First-principles data

Within DFT (r2SCAN), PtNaKF6 (P312, #149) is found to have a minimum platinum–fluorine bond distance d_min of 1.95 Å, a minimum sodium–fluorine bond distance d_min of 2.29 Å and a minimum potassium–fluorine bond distance d_min of 2.65 Å.

Within DFT (r2SCAN), Au5PtLa6 (Immm, #71) is found to have a minimum lanthanum–platinum bond distance d_min of 3.16 Å and a minimum lanthanum–gold bond distance d_min of 3.17 Å.

Within r2SCAN+rVV10, Sn2PbSe3 (P-3m1, #164) is found to have a minimum tin–selenium bond distance d_min of 2.99 Å and a minimum lead–selenium bond distance d_min of 3.06 Å.

Within DFT (r2SCAN), CoSc2Sb (P21/m, #11) is found to have a minimum cobalt–antimony bond distance d_min of 2.71 Å and a minimum scandium–cobalt bond distance d_min of 2.71 Å.

Sr2BaTe3 (P-3m1, #164) was studied in r2SCAN+rVV10, where its minimum strontium–tellurium bond distance d_min equals 3.35 Å and its minimum barium–tellurium bond distance d_min equals 3.47 Å.

Within DFT (r2SCAN), ZrCs3F7 (Cm, #8) is found to have a minimum zirconium–fluorine bond distance d_min of 2.04 Å and a minimum cesium–fluorine bond distance d_min of 2.89 Å.

Li7PaSe6 (R3) was studied in DFT (r2SCAN), where its minimum lithium–selenium bond distance d_min equals 2.52 Å and its minimum protactinium–selenium bond distance d_min equals 2.77 Å.

C16H14N4O6 (P21/c, #14) was studied in r2SCAN+rVV10, where its minimum hydrogen–nitrogen bond distance d_min equals 1.02 Å, its minimum carbon–hydrogen bond distance d_min equals 1.08 Å, its minimum carbon–oxygen bond distance d_min equals 1.24 Å and its first-neighbor distance r(C–C) equals 1.38 Å.

Ag2Al2Te3Se (C2) was studied in r2SCAN+rVV10, where its minimum aluminum–selenium bond distance d_min equals 2.41 Å, its minimum aluminum–tellurium bond distance d_min equals 2.61 Å and its minimum silver–selenium bond distance d_min equals 2.67 Å.

Within DFT (r2SCAN), Ni5Ta3Sb5 (C2, #5) is found to have a minimum tantalum–nickel bond distance d_min of 2.43 Å and a minimum nickel–antimony bond distance d_min of 2.50 Å.

C3H8INO2 (P21/c) was studied in r2SCAN+rVV10, where its minimum hydrogen–oxygen bond distance d_min equals 1.00 Å, its minimum hydrogen–nitrogen bond distance d_min equals 1.03 Å, its minimum carbon–hydrogen bond distance d_min equals 1.09 Å, its minimum carbon–oxygen bond distance d_min equals 1.22 Å and its minimum hydrogen–iodine bond distance d_min equals 2.39 Å.

Within DFT (r2SCAN), Pt3ZnB (C2/m) is found to have a minimum platinum–boron bond distance d_min of 2.15 Å and a minimum platinum–zinc bond distance d_min of 2.58 Å.

Au2Cu5Mn (I4/mmm, #139) was studied in DFT (r2SCAN), where its first-neighbor distance r(Cu–Cu) equals 2.54 Å, its minimum manganese–copper bond distance d_min equals 2.54 Å and its minimum copper–gold bond distance d_min equals 2.66 Å.

TlSnS3 (P-1) was studied in r2SCAN+rVV10, where its first-neighbor distance r(S–S) equals 2.09 Å, its minimum tin–sulfur bond distance d_min equals 2.42 Å and its minimum thallium–sulfur bond distance d_min equals 3.20 Å.

Within r2SCAN+rVV10, KCmTe4 (P4/nbm, #125) is found to have a first-neighbor distance r(Te–Te) of 2.80 Å, a closest curium–tellurium separation of 3.24 Å and a minimum potassium–tellurium bond distance d_min of 3.61 Å.

Pd3NiZr2HfAs4 (Pm, #6) was studied in DFT (r2SCAN), where its minimum nickel–arsenic bond distance d_min equals 2.40 Å, its minimum palladium–arsenic bond distance d_min equals 2.45 Å, its minimum zirconium–arsenic bond distance d_min equals 2.64 Å and its minimum hafnium–arsenic bond distance d_min equals 2.71 Å.